DFT results

| Crystal | Space group | Method | Result |
|---|---|---|---|
| rhombohedral BaCaAu4Bi2 | R-3m, No. 166 | r²SCAN+rVV10 | unscreened plasma energy of free electrons 4.85 eV; least unscreened plasma energy over polarisations 3.35 eV; lowest plasmon 11.33 eV; plasmonic quality −ε1/ε2 at 633 nm 0.58; sunlight absorbed by an opaque piece 36 %; daylight through a 10 nm film 37 % |
| monoclinic BiCu2Se3 | C2/m, No. 12 | r²SCAN+rVV10 | unscreened plasma energy of free electrons 2.24 eV; least unscreened plasma energy over polarisations 1.58 eV; lowest plasmon 1.33 eV; width of clear window above plasmon 0.00 eV; sunlight absorbed by an opaque piece 63 %; daylight through a 10 nm film 35 % |
| orthorhombic La2CuGa3 | Fmmm, No. 69 | DFT-r2SCAN | unscreened plasma energy of free electrons 2.82 eV; least unscreened plasma energy over polarisations 2.72 eV; lowest plasmon 12.84 eV; sunlight absorbed by an opaque piece 49 %; daylight through a 10 nm film 31 %; width of hyperbolic range 0.00 eV |
| tetragonal La2Pt3AlGe4 | P-4m2, No. 115 | DFT-r2SCAN | unscreened plasma energy of free electrons 4.48 eV; least unscreened plasma energy over polarisations 3.01 eV; lowest plasmon 14.63 eV; sunlight absorbed by an opaque piece 46 %; daylight through a 10 nm film 28 %; width of hyperbolic range 0.00 eV |
| hexagonal ReIr | P-6m2, No. 187 | DFT-r2SCAN | unscreened plasma energy of free electrons 7.67 eV; least unscreened plasma energy over polarisations 7.42 eV; lowest plasmon 14.31 eV; sunlight absorbed by an opaque piece 37 %; daylight through a 10 nm film 11 %; width of hyperbolic range 0.00 eV |
| tetragonal ZnGa5Al4 | I4, No. 79 | DFT-r2SCAN | unscreened plasma energy of free electrons 7.24 eV; least unscreened plasma energy over polarisations 7.08 eV; lowest plasmon 14.13 eV; plasmonic quality −ε1/ε2 at 633 nm 1.7; sunlight absorbed by an opaque piece 14 %; daylight through a 10 nm film 9 % |
| α-ThSi2-type LaSi2 | - | DFT-r2SCAN | unscreened plasma energy of free electrons 4.97 eV; least unscreened plasma energy over polarisations 4.76 eV; lowest plasmon 14.53 eV; plasmonic quality −ε1/ε2 at 633 nm 0.19; sunlight absorbed by an opaque piece 40 %; daylight through a 10 nm film 28 % |
| cubic Sc6Sn2B | Fm-3m, No. 225 | DFT-r2SCAN | unscreened plasma energy of free electrons 2.60 eV; lowest plasmon 14.46 eV; sunlight absorbed by an opaque piece 53 %; daylight through a 10 nm film 26 %; mean interband ε2 from 800 to 2500 nm 16 |
| orthorhombic Ca3Pd4Al4 | Immm, No. 71 | DFT-r2SCAN | unscreened plasma energy of free electrons 4.18 eV; least unscreened plasma energy over polarisations 3.74 eV; lowest plasmon 12.55 eV; plasmonic quality −ε1/ε2 at 633 nm 0.62; sunlight absorbed by an opaque piece 35 %; daylight through a 10 nm film 36 % |
| tetragonal SrAg4Sn2 | P4_2/mnm, No. 136 | DFT-r2SCAN | unscreened plasma energy of free electrons 4.20 eV; least unscreened plasma energy over polarisations 3.80 eV; lowest plasmon 10.69 eV; plasmonic quality −ε1/ε2 at 633 nm 0.24; sunlight absorbed by an opaque piece 37 %; daylight through a 10 nm film 27 % |
| hexagonal LiPdPb | P6_3/mmc, No. 194 | DFT-r2SCAN | unscreened plasma energy of free electrons 6.55 eV; least unscreened plasma energy over polarisations 6.38 eV; lowest plasmon 8.78 eV; plasmonic quality −ε1/ε2 at 633 nm 1.5; sunlight absorbed by an opaque piece 29 %; daylight through a 10 nm film 40 % |
| hexagonal TiGa6 | P6_3/mmc, No. 194 | DFT-r2SCAN | unscreened plasma energy of free electrons 5.18 eV; least unscreened plasma energy over polarisations 4.34 eV; lowest plasmon 14.57 eV; sunlight absorbed by an opaque piece 35 %; daylight through a 10 nm film 12 %; width of hyperbolic range 0.00 eV |